Computed values

PBEsol run on NbCoNiSi2 (space group F222) finished: magnetic moment = 0.28 μB/formula unit
HSE06 run on zinc-blende cadmium sulfide finished: magnetic moment = 0.00 μB/formula unit